When tetragonal YCu4Si3 [No. 123] is calculated with r2SCAN, the volume is 14.9 Å³ per atom.
We ran r²SCAN+rVV10 on tetragonal Ta2Si(101)/orthorhombic Bi2O2S(110) and found that its shortest distance across is 1.76 Å.
We ran r2SCAN on hexagonal La6PdZn2 [No. 189] and found that its site moments (Zn) is -0.07 μB.
We ran r2SCAN on monoclinic NiGe2 [No. 12] and found that its resistivity times mean free path along worst axis is 28.8 ×10⁻¹⁶ Ω m².
We ran r²SCAN+rVV10 on cubic Gd2CdS4 [No. 227] and found that its nearest neighbours (Cd–S) is 2.56 Å and its nearest neighbours (Gd–S) is 2.76 Å.
When monoclinic K2PaTe3 [No. 12] is calculated with HSE06, the computed band gap is 2.58 eV.
We ran r²SCAN shifted to the HSE06 gap on monoclinic Sr2CuReN4 [No. 11] and found that its refractive index at 589 nm (along a) is 2.77, its refractive index at 589 nm (perpendicular to the ab plane) is 2.90 and its refractive index at 589 nm (along b) is 2.95.
When monoclinic Na2ZnO2 [No. 14] is calculated with r2SCAN, the shear modulus is 32.7 GPa, the Young's modulus is 84.5 GPa, the Poisson ratio is 0.29, the density is 3.68 g/cm³, the hydrostatic bulk modulus is 67.0 GPa and the universal anisotropy index is 0.20.
We ran r²SCAN+U on mariinskite (BeCr2O4) and found that its elastic constant (C11) is 371 GPa, its elastic constant (C12) is 136 GPa, its elastic constant (C13) is 147 GPa, its elastic constant (C22) is 356 GPa, its elastic constant (C23) is 147 GPa and its elastic constant (C33) is 416 GPa.
When triclinic K4MnO4 [No. 2] is calculated with r²SCAN + SOC, the magnetic anisotropy constant is 0.025 MJ/m³, the magnetic anisotropy energy is 0.025 meV per magnetic atom and the spin magnetisation is 0.21 T.
When alpha-TiNBr [No. 59] (300 K) is calculated with r²SCAN+rVV10, the frequency below which heat is carried (50%) is 70 cm-1 and the frequency below which heat is carried (90%) is 367 cm-1.
We ran r2SCAN on orthorhombic Sr3Zn4Ga4 [No. 71] and found that its electrons per atom (filled shells, Zn 3d) is 10, its band centre from the Fermi level (filled shells, Zn 3d) is -7.38 eV, its electrons per atom (filled shells, Ga 4s) is 1.6, its band centre from the Fermi level (filled shells, Ga 4s) is -6.18 eV, its electrons per atom (filled shells, Ga 4p) is 3.2 and its band centre from the Fermi level (filled shells, Ga 4p) is -1.96 eV.
When hexagonal LiPd(10-11)/cubic La2Hf2O7(110) is calculated with r²SCAN+rVV10 (remark: this method failed a lab check: work of separation), the work of separation is 0.91 J/m².
When P42/mnm MgF2(100) on P3121 GeO2(10-11) is calculated with r²SCAN+rVV10 with HSE06 band edges, the valence offset (film less substrate) is -1.55 eV and the conduction offset (film less substrate) is 2.65 eV.
When orthorhombic Ba5Sb4 [No. 64] is calculated with HSE06 + SOC, the undoped conductivity over relaxation time (600 K) is 0.014 ×10¹⁸ per Ω m s and the undoped conductivity over relaxation time (900 K) is 0.19 ×10¹⁸ per Ω m s.
We ran OFR2 on cubic Zn2Si [No. 225] (ε_biax = -1% in the (001) plane) and found that its density of states within about 0.2 eV of the Fermi level is 0.208 states/eV per atom, its mean Fermi velocity is 9.908 10⁵ m/s, its energy relative to the unstrained cell is 0.815 meV/atom and its mean in-plane stress, positive in tension is -0.585 GPa.